Computed values

Crystal & Symmetry & System & Theory & Surface energy [J/m²] \\
\hline
Au2Cu13 & P-1 & (100) surface, 10.7 Å film & PET-OMAD-S (machine-learned potential) & 1.86 \\